Calculated properties

KGe6 in Cmcm by HSE06 => unit-cell volume 650.5 Å³, number of atoms in the cell 28
PtCaAs in I41md by r2SCAN => cell volume 255.2 Å³, number of atoms in the cell 12, volume per atom 21.27 Å³
In2MgS4 in P4122 by r2SCAN+rVV10 => volume of the unit cell (Z = 4) 615.7 Å³
AlN in Fm-3m by PBE => unit cell volume 67.89 Å³, number of formula units Z 4
SnInZr in Cmcm by HSE12s => unit cell volume 270.4 Å³, number of atoms in the cell 12, volume per atom 22.54 Å³
NbTa7C2N2 in Pm by MACE-MPA-0 (machine-learned potential) => unit-cell volume 163.2 Å³, number of formula units Z 1
RuMnP4 in P2/m by r2SCAN => conventional cell volume (6 atoms) 83.89 Å³
Cu3PtCa2 in R-3m by HSE06 => unit cell volume (hexagonal axes, 18 atoms) 322.1 Å³
GaRhRuZr in F-43m by PET-OMat-S (machine-learned potential) => unit cell volume 250.7 Å³, number of atoms in the cell 16
Lu2Ge2O7 in P-1 by r2SCAN => cell volume V 536.8 Å³, number of formula units Z 4, volume per atom 12.20 Å³
Sn5SSe2Te2 in R3m by HISS => cell volume V (hexagonal axes) 879.6 Å³, number of formula units Z 3, volume per atom 29.32 Å³
Cu2SeCl2 in C2/c by r2SCAN => volume of the conventional unit cell (Z = 4) 387.6 Å³